Simulation summary

- trigonal AgSbTeO6 (space group P-31c): r2SCAN formation energy -1.08 eV atom⁻¹
- SrIr4Si2 (space group P42/mnm): r2SCAN L* (CIELAB colour) 77, a* value 2, CIELAB yellow-blue coordinate b* -5, CIELAB chroma C* 5
- rhombohedral Ag6Sn (space group R-3m): r2SCAN real part ε_1 of the complex permittivity for 633 nm light -12, ε″(633 nm) 12
- monoclinic Ca2CoTiO6 (space group P21/c): r2SCAN+U elastic stiffness C44 122 GPa, elastic stiffness C55 107 GPa, elastic stiffness C66 94.1 GPa, elastic stiffness C15 1.4 GPa, elastic stiffness C25 -1.5 GPa, elastic stiffness C35 0.3 GPa
- tetragonal Hf3Ru2Au (space group P4/mmm): SG4 mean density of states in a window of roughly ±0.2 eV centred on E_F 0.498 states/eV per atom
- monoclinic Ca2CrO3(PO4) (space group Cm): r2SCAN+U cell volume per atom 13.8 Å3/atom
- cubic PbTiO3, mobile electrons: r2SCAN+SOC max. power factor/τ (T = 300 K) 42 ×10¹⁰ W/(m K² s), max. power factor/τ (T = 600 K) 81 ×10¹⁰ W/(m K² s), max. power factor/τ (T = 900 K) 120 ×10¹⁰ W/(m K² s)
- monoclinic Cs3AgCa2F9 (space group C2/m): r2SCAN electron DOS effective mass 13 m_0, N_C (300 K) 1.2e+21 cm^-3, energy offset of the next same-spin conduction band 4.82 eV, separation between the spin-up and spin-down conduction band minima 4.77 eV, effective mass of holes 44 m_0, hole density-of-states effective mass 14 m_0
- tetragonal Er2FeGa8 (space group P4/mmm), N interstitial (N_i): r2SCAN (remark: 4f moments left out) binding energy of a single interstitial N atom -0.46 eV, partial atomic volume of a single added N atom 10.4 Å3, change in total magnetic moment of the cell on adding one N atom 0.00 μ_B
- monoclinic Ag2HgSiTe2Se2 (space group C2), mobile electrons: HSE06+SOC largest ratio of power factor to scattering time at room temperature with a thermopower of at least 100 μV/K in magnitude 1.4 ×10¹⁰ W/(m K² s), largest ratio of power factor to scattering time at 600 K with a thermopower of at least 100 μV/K in magnitude 15 ×10¹⁰ W/(m K² s)
- trigonal Mg3PtCu2 (space group P-3m1): r2SCAN interband part of Im ε(ω) at a photon energy of 0.5 eV 80, interband part of Im ε(ω) at a photon energy of 0.75 eV 34, interband part of Im ε(ω) at a photon energy of 1 eV 32, interband part of Im ε(ω) at a photon energy of 1.25 eV 17, interband part of Im ε(ω) at a photon energy of 1.5 eV 14, interband part of Im ε(ω) at a photon energy of 2 eV 12
- monoclinic FeCo3Pt (space group P21/m), 4 GPa: EAM (force field) cell volume per atom 11.5 Å3/atom